beta-ZnP2 in P21/c by r2SCAN meta-GGA → average Zn vibrational frequency ωav 157 cm^-1, average P vibrational frequency ωav 321 cm^-1
ordered Au2Sn0.5Si0.5Bi2 in Pm, (001) biaxial strain, ε = -0.75% by DFT (PBEsol) → lowest q = 0 optical phonon frequency ν_opt (minus sign if imaginary) 11.89 cm^-1